{"formula": "rubidium niobium chloride Rb2NbCl6", "sg": "Fm-3m, #225", "xc": "r2SCAN+rVV10", "remark": "elastically unstable", "elastic constant C11 [GPa]": 12.5, "elastic constant C12 [GPa]": 21.5, "elastic constant C44 [GPa]": 10.0}
{"formula": "TaV2MoO6", "sg": "R3", "xc": "r2SCAN+U", "elastic constant C15 [GPa]": 10.7}
{"formula": "niobium vanadium selenide Nb2VSe4", "sg": "C2/m, #12", "xc": "DFT-r2SCAN", "elastic constant C11 [GPa]": 147, "elastic constant C12 [GPa]": 40.5, "elastic constant C13 [GPa]": 41.7, "elastic constant C22 [GPa]": 177, "elastic constant C23 [GPa]": 51.9, "elastic constant C33 [GPa]": 182}
{"formula": "TaCrP4", "sg": "Cm", "xc": "DFT-r2SCAN", "elastic constant C46 [GPa]": 16.5}
{"formula": "intermetallic FeZn", "sg": "P4/mmm, #123", "xc": "DFT-r2SCAN", "elastic constant C11 [GPa]": 319, "elastic constant C12 [GPa]": 21.2, "elastic constant C13 [GPa]": 92.3, "elastic constant C33 [GPa]": 205, "elastic constant C44 [GPa]": 80.3, "elastic constant C66 [GPa]": 10.3}
{"formula": "intermetallic La2CuAu", "sg": "Pmc2_1, #26", "xc": "DFT-r2SCAN", "elastic constant C11 [GPa]": 89.9, "elastic constant C12 [GPa]": 48.2, "elastic constant C13 [GPa]": 44.6, "elastic constant C22 [GPa]": 90.9, "elastic constant C23 [GPa]": 55.3, "elastic constant C33 [GPa]": 80.1}
{"formula": "stannite Ag2CdSnS4", "xc": "r2SCAN+rVV10", "elastic constant C11 [GPa]": 69.7, "elastic constant C12 [GPa]": 57.1, "elastic constant C13 [GPa]": 55.2, "elastic constant C33 [GPa]": 74.6, "elastic constant C44 [GPa]": 16.5, "elastic constant C66 [GPa]": 22.5}
{"formula": "intermetallic RhAu2In2Bi2", "sg": "C2/m, #12", "xc": "DFT-r2SCAN", "elastic constant C11 [GPa]": 147, "elastic constant C12 [GPa]": 62.1, "elastic constant C13 [GPa]": 63.0, "elastic constant C22 [GPa]": 106, "elastic constant C23 [GPa]": 71.4, "elastic constant C33 [GPa]": 104}
{"formula": "BiNiTe", "sg": "Pmn21", "xc": "DFT-r2SCAN", "elastic constant C11 [GPa]": 125, "elastic constant C12 [GPa]": 61.2, "elastic constant C13 [GPa]": 41.9, "elastic constant C22 [GPa]": 124, "elastic constant C23 [GPa]": 62.2, "elastic constant C33 [GPa]": 147}
{"formula": "LaOs4B4", "sg": "P42/n", "xc": "DFT-r2SCAN", "elastic constant C16 [GPa]": 22.3}
{"formula": "tungsten oxide WO3", "sg": "P2_1/c, #14", "xc": "DFT-r2SCAN", "elastic constant C46 [GPa]": 2.7}
{"formula": "C18H12F4MnN2O6", "sg": "P-1, #2", "xc": "r2SCAN+rVV10", "elastic constant C44 [GPa]": 33.5, "elastic constant C55 [GPa]": 8.7, "elastic constant C66 [GPa]": 10.4, "elastic constant C14 [GPa]": 2.5, "elastic constant C15 [GPa]": 0.0, "elastic constant C16 [GPa]": 3.8}